DFT results

crystal, space group, theory, CIELAB lightness, a* coordinate in CIELAB color space, b* coordinate in CIELAB colour space, C* (CIELAB color)
Br2HPa, P63/mmc, r²SCAN+rVV10, 35, 3, -11, 11
Al3CaPd, Pnma, r2SCAN, 79, 0.00, 0.00, 1
Ti2Cd, I4/mmm, r2SCAN, 81, -3, 2, 3
La4PPd12, I4mm, r2SCAN, 73, 2, -3, 3
YbMgTl2, Fm-3m, r2SCAN, 90, -3, 19, 20
Ag4Ba5In, P4/mmm, r2SCAN, 67, -1, -18, 18
LaS2Y, R3m, r2SCAN, 67, 16, 21, 26
BaPd6In4, P-6m2, r2SCAN, 80, 1, 5, 5
Al3Ca3IrSi2, P-62m, r2SCAN, 75, -1, 5, 5
Hf4SnC2Sb, P-6m2, r2SCAN, 74, 6, -1, 6
Au3BaMg9, C2/m, r2SCAN, 88, 0.00, 2, 2
Al5Rh4Zr, P4/mmm, r2SCAN, 76, 2, 5, 6
InSnZn4, F-43m, r2SCAN, 97, 0.00, 0.00, 0.00
In3Pt2Sr2, C2/m, r2SCAN, 79, 0.00, 5, 5
IrPd2Se2, Ibam, r2SCAN, 78, -2, 2, 3
S2Zr9, I41/amd, r2SCAN, 80, 0.00, 3, 3
FeMnTaTi, P4mm, r2SCAN, 81, 0.00, -2, 2
Ir3Y5, P63/mcm, r2SCAN, 78, 2, 1, 2
Cu4Ge4LaY2, Immm, r2SCAN, 74, -1, -2, 2
ScNi6Ge6, Immm, r2SCAN, 76, -1, 4, 4
Al4Ca2Ga3Pd, P-4m2, r2SCAN, 79, -3, -4, 5
AlCaPt2Si, I-4m2, r2SCAN, 87, -1, 12, 12
BiLaRh, P-62m, r2SCAN, 75, 1, -1, 1
Al3CHf3, Fd-3m, r2SCAN, 74, -1, -3, 3